Simulation summary

## W<sub>0.57</sub>Si<sub>0.31</sub>Nb<sub>0.12</sub> glass
r2SCAN results
remark: a learned potential made the glass
density (d): 13.44 g/cm3
average CN: 12.3
mean bond length: 2.811 angstrom
energy of formation ΔE<sub>f</sub>: 0.0386 eV per atom

## amorphous Si15Ga10Se75
a learned potential results
mass per unit volume: 3.765 g/cm3
atomic density: 32.201 atoms/nm³
mean coordination number (MCN): 2.537